Simulation summary

Within r2SCAN+rVV10, SrAgSb (strontium silver antimonide) (P63/mmc, no. 194) is found to have a theoretical minimum direct band gap of 0.69 eV and a bandgap calculated with spin–orbit coupling (SOC) of 0.00 eV.